{"compound": "YAu2Al3", "space_group": "C2/m", "method": "r2SCAN", "mean Bader basin volume (Y) [Å³]": 16.3, "mean Bader basin volume (Au) [Å³]": 34.2, "mean Bader basin volume (Al) [Å³]": 9.6}
{"compound": "Fr3Co2Br8", "space_group": "R-3m", "method": "r²SCAN+U+rVV10", "mean Bader basin volume (Fr) [Å³]": 42.9, "mean Bader basin volume (Co) [Å³]": 13.6, "mean Bader basin volume (Br) [Å³]": 40.6}
{"compound": "Cs3LiPa3Se8", "space_group": "R-3m", "method": "r²SCAN+rVV10", "mean Bader basin volume (Cs) [Å³]": 38.7, "mean Bader basin volume (Li) [Å³]": 4.4, "mean Bader basin volume (Pa) [Å³]": 21.6, "mean Bader basin volume (Se) [Å³]": 39.3}
{"compound": "ScNi4In", "space_group": "F-43m", "method": "r2SCAN", "mean Bader basin volume (Sc) [Å³]": 10.3, "mean Bader basin volume (Ni) [Å³]": 13.1, "mean Bader basin volume (In) [Å³]": 17.0}
{"compound": "C4H8ClNO2S", "space_group": "P21/c", "method": "r²SCAN+rVV10", "mean Bader basin volume (C) [Å³]": 9.5, "mean Bader basin volume (H) [Å³]": 4.4, "mean Bader basin volume (O) [Å³]": 17.5, "mean Bader basin volume (N) [Å³]": 10.8, "mean Bader basin volume (S) [Å³]": 22.1, "mean Bader basin volume (Cl) [Å³]": 32.0}
{"compound": "MnPtPaO6", "space_group": "C2/c", "method": "r2SCAN", "mean Bader basin volume (Mn) [Å³]": 8.3, "mean Bader basin volume (Pt) [Å³]": 12.4, "mean Bader basin volume (Pa) [Å³]": 15.4, "mean Bader basin volume (O) [Å³]": 11.9}
{"compound": "AlWO4", "space_group": "Cmmm", "method": "r²SCAN+U", "mean Bader basin volume (Al) [Å³]": 3.3, "mean Bader basin volume (W) [Å³]": 9.4, "mean Bader basin volume (O) [Å³]": 11.9}
{"compound": "WCr", "space_group": "Pm-3m", "method": "r2SCAN", "mean Bader basin volume (W) [Å³]": 16.6, "mean Bader basin volume (Cr) [Å³]": 10.7}